PET-OMat-S (machine-learned potential) gives Hf₃SnO₈ [No. 12] a volume of the conventional unit cell (24 atoms) of 304.7 Å³. DFT (LDA) gives BaLaNi2As2 [P-3m1] a volume of the conventional unit cell of 126.0 Å³ and a number of atoms in the cell of 6.